Task: estimate the PBE result for NaCrTe₂ (No. 227).
Answer: density 5.24 g/cm³, energy above competing phases 37 meV/atom and cohesive energy 2.98 eV/atom

Q: What does PBE give for tetragonal rubidium hexaiodostannate?
A: The density is 4.22 g/cm³, the energy above competing phases is 6 meV/atom and the cohesive energy is 2.28 eV/atom.

Q: What does r2SCAN give for Hf3Ni2Os3B2 (P2/m)?
A: The density is 15.35 g/cm³, the energy above competing phases is 21 meV/atom, the cohesive energy is 7.16 eV/atom and the states at Fermi level is 0.25 per eV per atom.

Task: estimate the PBE result for LaSb₃ (No. 221).
Answer: density 7.37 g/cm³, energy above competing phases 58 meV/atom, cohesive energy 3.68 eV/atom and states at Fermi level 0.62 per eV per atom

Q: What does vdW-DF-cx give for SbAsP₂Se₆ (No. 1)?
A: The density is 4.94 g/cm³ and the energy above competing phases is 31 meV/atom.

Q: What does r2SCAN give for Mn3Ru3SiAs2 (P-62m)?
A: The density is 8.34 g/cm³, the energy above competing phases is -38 meV/atom, the cohesive energy is 4.85 eV/atom and the states at Fermi level is 0.08 per eV per atom.

Task: estimate the PBE result for Cs₃Cu₃As₂ (No. 166).
Answer: density 4.86 g/cm³, energy above competing phases -12 meV/atom and cohesive energy 2.61 eV/atom

Q: What does r2SCAN give for ordered Sr₀.₅Ca₀.₅Rh₂ (No. 216)?
A: The density is 8.16 g/cm³, the cohesive energy is 4.62 eV/atom and the states at Fermi level is 1.21 per eV per atom.

Task: estimate the r2SCAN result for ThAuIn (No. 216).
Answer: density 11.02 g/cm³ and cohesive energy 4.65 eV/atom

Task: estimate the r2SCAN result for Sr₂Fe₃O₄Cl₂ (No. 139).
Answer: density 4.27 g/cm³, cohesive energy 4.83 eV/atom and states at Fermi level 0.22 per eV per atom

Task: estimate the r2SCAN+U result for Cs₂TlCrF₆ (No. 225).
Answer: density 5.48 g/cm³ and energy above competing phases -28 meV/atom

Task: estimate the r2SCAN result for delta-aluminum oxyhydroxide (No. 31).
Answer: density 3.56 g/cm³, energy above competing phases 30 meV/atom and cohesive energy 5.36 eV/atom
Experimentally, it has a density of 3.533 g/cm³ (δ).